Cu2HgPbS4 in I-42m was studied in mBEEF, where its cell volume equals 358.6 Å³ and its number of atoms in the cell equals 16. orthorhombic Zr2SeS2 in Fddd was studied in DFT (r2SCAN), where its cell volume (Z = 16) equals 1721 Å³.